Calculations on cubic CdSrCrSnO₆ in F4̄3m with DFT-PBEsol yield a unit cell volume of 475.7 Å³ and a number of atoms in the cell of 40.